First-principles data

According to rev-vdW-DF2, HfW2Se8 (P-3m1) has a volume of the conventional unit cell (11 atoms) of 313.5 Å³ and a volume per atom of 28.50 Å³.